Computed values

## C5H5N5O (P21/c)
r²SCAN+rVV10 shifted to the HSE06 gap results
index of refraction at 32° to the a-axis for a wavelength of 589 nm: 1.85
index of refraction along b at a wavelength of 589 nm: 1.86
refractive index at 589 nm at 12° to the c axis: 1.93